At the r2SCAN level, Cu2SnS3 (Cc) (remark: may be too low, without LO-TO splitting) shows a highest phonon frequency ω_max of 360 cm^-1.
According to r2SCAN, triclinic KFeNpN₃ (P-1) has a heat of formation of -0.74 eV/atom.
According to PET-OMATPES (a learned potential that was trained on r²SCAN), at its own relaxed structure and not DFT's, B20 RuGe has a cell volume per atom of 14.3 A^3/atom.
According to r2SCAN, a Zn atom occupying an Al site in Al₂O₃ glass (mean over sites, Fermi level at the valence band's top, against hcp Zn and fcc Al) (remark: the same calculation in HSE06 failed its lab check; a learned potential made the glass) has an E_form for charge state 0 of 5.90 eV and an E_form for charge state -1 of 6.23 eV.
According to r2SCAN, tetragonal Nd₂MoO₆ (I4₁/acd) (remark: 4f levels left out) has a dE_g/dP of -47.0 meV/GPa, a calculated band gap volume deformation potential of 5.31 eV, a calculated direct-gap volume deformation potential aV of 4.85 eV and a bulk modulus under hydrostatic loading of 113 GPa.
At the r²SCAN+rVV10 with HSE06 band edges level, Fm-3m CaSe(100) on Cmc21 Sr2Nb2O7(010) shows a valence band discontinuity ΔEv (positive if higher in CaSe) of 2.96 eV and a conduction band discontinuity ΔEc (positive if higher in CaSe) of 1.75 eV.
At the HSE06 level, the (112) tetragonal Ba₃Hf₂O₇ surface (I4/mmm) (Ba (out of BaO) termination above O (out of BaO) and 2 O, from the bulk band edges) shows an E_vac − E_VBM of 4.90 eV.
At the PBEsol+D3(BJ) level, trigonal Cd₃Hg₃S₄Te₂ (P3m1) shows a calculated band gap of 0.00 eV.
At the B1WC level, monoclinic CdAl₄As₄Se (Cm) shows a calculated band gap of 2.30 eV.
At the r2SCAN level, tetragonal Ca₂Pd₄SnSi₃ (P-4m2) shows an average net Bader charge per Ca atom of 1.43 e, an average net Bader charge per Pd atom of -0.96 e, an average net Bader charge per Sn atom of 0.36 e and an average net Bader charge per Si atom of 0.20 e.
At the DD-PBE0 level, an Er atom occupying an Al lattice site (site 2 of 4) in rhombohedral Al₆N₅As (R3) (1 in 12) (remark: doubtful) shows a calculated largest Eg near the Fermi energy of 3.019 eV.
At the r2SCAN level, tetragonal Ti₄FeIr (P4/mmm) shows a N_3d(EF) of Ti in states/(eV·Ti atom) of 0.68, a N_3d(EF) of Fe in states/(eV·Fe atom) of 0.54 and a N_5d(EF) of Ir in states/(eV·Ir atom) of 0.22.